Calculated properties

## SiGe (Cm, No. 8)
PBEsol results
volume of the unit cell: 555.7 Å³
number of formula units Z: 12

## Mo$_3$Ti (Immm, No. 71)
PET-MAD-S 1.6 (machine-learned potential) results
volume of the unit cell: 126.7 Å³
number of formula units Z: 2
volume per atom: 15.84 Å³

## HfCaO$_3$ (Cmcm, No. 63)
HSE06 results
volume of the unit cell: 249.8 Å³
number of atoms in the cell: 20
volume per atom: 12.49 Å³

## AlCo$_2$Ta$_2$ (P4/mbm, No. 127)
MS-B86bl results
volume of the unit cell: 142.0 Å³
number of formula units Z: 2

## WNiMg$_2$O$_6$ (R3, No. 146)
r2SCAN+U results
volume of the unit cell (hexagonal axes): 312.6 Å³
number of atoms in the cell: 30

## GaAl$_2$Zr$_6$C$_3$ (C2/m, No. 12)
HSE03 results
volume of the unit cell (24 atoms): 409.8 Å³
volume per atom: 17.07 Å³

## InBr (Cmcm, No. 63)
SevenNet-l3i5 (machine-learned potential) results
volume of the unit cell: 275.0 Å³
number of atoms in the cell: 8
volume per atom: 34.37 Å³

## NbHf2SiC4 (P3m1)
HSE06 results
volume of the unit cell: 112.1 Å³
number of atoms in the cell: 8
volume per atom: 14.01 Å³

## Rb2NaInI3Cl (Pm)
r2SCAN results
volume of the unit cell (Z = 1): 331.6 Å³
volume per atom: 41.45 Å³

## C$_6$H$_3$F$_3$ (C2/c, No. 15)
rev-vdW-DF2 results
volume of the unit cell (48 atoms): 520.7 Å³

## CuNiCo (I4mm, No. 107)
LDA results
volume of the unit cell: 61.83 Å³
number of formula units Z: 2

## SbAlP$_2$ (R3m, No. 160)
PBE results
volume of the unit cell (hexagonal axes, Z = 3): 321.1 Å³